First-principles data

- Ti4CSb in No. 15: DFT-r2SCAN wavelength of the reflectance dip 400 nm, minimum reflectance of the dip 44 %
- ErAlGe in No. 63: DFT-r2SCAN wavelength of the reflectance dip 520 nm, minimum reflectance of the dip 50 %
- Ca3TaNb2N6 in No. 12: DFT-r2SCAN wavelength of the reflectance dip 640 nm, minimum reflectance of the dip 17 %
- BaCaGa2Al2 in P-3m1: DFT-r2SCAN wavelength of the reflectance dip 550 nm, minimum reflectance of the dip 31 %
- PtZnAl in No. 63: DFT-r2SCAN wavelength of the reflectance dip 570 nm, minimum reflectance of the dip 41 %
- Sc4Ir2CuZn in No. 166: DFT-r2SCAN wavelength of the reflectance dip 540 nm, minimum reflectance of the dip 35 %
- SrRuZn3 in No. 221: DFT-r2SCAN wavelength of the reflectance dip 630 nm, minimum reflectance of the dip 20 %
- CsTl2ZrBr8 in P2/m: r²SCAN+rVV10 wavelength of the reflectance dip 680 nm, minimum reflectance of the dip 10 %
- Ni5S4 in No. 121: DFT-r2SCAN wavelength of the reflectance dip 460 nm, minimum reflectance of the dip 45 %
- SrIr2Ga2B in No. 123: DFT-r2SCAN wavelength of the reflectance dip 510 nm, minimum reflectance of the dip 38 %
- AgPd2Te4 in No. 227: r²SCAN+rVV10 wavelength of the reflectance dip 610 nm, minimum reflectance of the dip 49 %
- Ti2Pd6Cu in No. 69: DFT-r2SCAN wavelength of the reflectance dip 620 nm, minimum reflectance of the dip 56 %
- TiV5Mo2 in No. 139: DFT-r2SCAN wavelength of the reflectance dip 440 nm, minimum reflectance of the dip 52 %
- Y3Nb2Al9 in No. 71: DFT-r2SCAN wavelength of the reflectance dip 400 nm, minimum reflectance of the dip 47 %
- Ta2Cu in No. 139: DFT-r2SCAN wavelength of the reflectance dip 490 nm, minimum reflectance of the dip 51 %
- Sr2CoTiO6 in No. 123: r²SCAN+U wavelength of the reflectance dip 420 nm, minimum reflectance of the dip 10 %
- TiPtCu2Zn in No. 11: DFT-r2SCAN wavelength of the reflectance dip 480 nm, minimum reflectance of the dip 50 %
- LaY6Se8 in Fm-3m: r²SCAN+rVV10 wavelength of the reflectance dip 540 nm, minimum reflectance of the dip 7 %
- TiPdAgAl in No. 216: DFT-r2SCAN wavelength of the reflectance dip 540 nm, minimum reflectance of the dip 40 %
- MgAuAl in No. 62: DFT-r2SCAN wavelength of the reflectance dip 430 nm, minimum reflectance of the dip 57 %
- Nb2CuGa3 in P63/mmc: DFT-r2SCAN wavelength of the reflectance dip 720 nm, minimum reflectance of the dip 51 %
- Ti2MnCoRh2Ga2 in No. 115: DFT-r2SCAN wavelength of the reflectance dip 690 nm, minimum reflectance of the dip 47 %
- NdBe13 in Fm-3c: DFT-r2SCAN wavelength of the reflectance dip 410 nm, minimum reflectance of the dip 42 %
- VPdAl2 in P4/mmm: DFT-r2SCAN wavelength of the reflectance dip 400 nm, minimum reflectance of the dip 47 %